{"compound": "half-Heusler ScPtSb", "method": "DFT (r2SCAN)", "ε∞ (r2SCAN)": 15.72}